Co(0001)/X2 oxyorthosilicate-structured Y₂SiO₅(1̄11) by r2SCAN+rVV10 (remark: this method failed a lab check: a work of adhesion's change between two substrates) => work of separation W_sep 1.21 J/m^2, work of adhesion (capped at twice the metal surface energy) 1.21 J/m^2, angle of contact 122 °
Zr₆AgGa [Pm3̄] by r2SCAN => a-axis lattice constant 5.516 angstrom, mass per unit volume 7.174 g cm⁻³, mean nearest-neighbour distance 2.839 angstrom, mean bond length at the Ga site for 12-fold coordination 3.083 angstrom
KLa₄P₃Te₂ (0001) [R3̄m] by r2SCAN => surface ionization energy 1.92 eV
Y₂CoSi [Amm2] by r2SCAN => free-carrier plasma frequency 2.23 eV, square root of the mean-square Fermi velocity 2.55 ×10⁵ m/s, resistivity–mean free path product (ρλ) 27.9 ×10⁻¹⁶ Ω m², smallest principal plasma frequency 1.46 eV, largest principal plasma frequency 2.66 eV, resistivity scaling figure of merit ρλ for the best axis 21.4 ×10⁻¹⁶ Ω m²
tungsten digermanide [Pnma], holes by r2SCAN with spin–orbit coupling (remark: The undoped crystal's own electrons and holes change the coefficient by 10 μV/K or more up to 10²¹ per cm³ at 300 K, up to 10²¹ at 600 K and up to 10²¹ at 900 K, and the second set's often at heavier doping and lower temperature too. Those values hang on the overlap, and on giving electrons and holes the same relaxation time. HSE06 gives these bands no gap) => thermopower at 900 K for a doping level of 1e+19 cm⁻³ 5 μV K⁻¹, thermopower at 900 K for a doping level of 1e+20 cm⁻³ 9 μV K⁻¹, thermopower at 900 K for a doping level of 1e+21 cm⁻³ 30 μV K⁻¹
cobalt phosphoselenide [Pbca] by HSE06 => theoretical VBM–CBM gap 1.47 eV
europium calcium oxyborate [Cm], calcium vacancy diffusion, ion charge: 2, path: the easiest by HSE06 on a learned potential's paths => E_m 0.72 eV
ordered Mg₀.₂Hg₀.₂Zn₀.₆Te [R3m] by PET-MAD-S 1.6 (machine-learned potential) => formation energy per atom -0.60 eV per atom